First-principles data

Calculations on BaGaAsO (space group P63mc, No. 186) (temp. 600 K) with r2SCAN yield a cubic forces at classical thermal displacements percent of harmonic of 29, a four phonon percent of heat carrying phonons scattering of 14 and a tunnelling percent of conductivity of 3.
With r2SCAN, we obtain for Ca2MgTeO6 (space group C2/m, No. 12) a gap slope with pressure of 61.7 meV/GPa, a calculated gap slope with log volume of -8.51 eV, a calculated least direct gap slope with log volume of -8.17 eV and a hydrostatic bulk modulus of 138 GPa.
Calculations on C9H14N2O2 (space group P21, No. 4) with r²SCAN+rVV10 yield a formation energy of -0.28 eV per atom.
With HSE06, we obtain for Pt2Ag (space group P-3m1, No. 164) a calculated band gap of 0.00 eV.
With r2SCAN, we obtain for the (110) surface of Ge2SiO6 (space group C2/c) (ending in O over Ge) an outer atoms move out from slab middle (O) of -0.50 Å.
Calculations on Y3C4 (space group P4/mnc, No. 128) (temp. 600 K) with r2SCAN yield a cubic forces at classical thermal displacements percent of harmonic of 22, a four phonon percent of heat carrying phonons scattering of 16 and a tunnelling percent of conductivity of 33.
Calculations on Zn2PtO4 (space group Imma, No. 74) (temp. 300 K) with r2SCAN yield a median free path (heat carriers) of 150 nm, a median speed (heat carriers) of 2.8 km/s and a median lifetime (heat carriers) of 45 ps.
Calculations on corundum V2O3 (space group R-3c) (-3% biaxial strain in the (10-10) plane) with PBEsol yield a lowest optical phonon at the zone centre (negative if imaginary) of 202.5 cm⁻¹.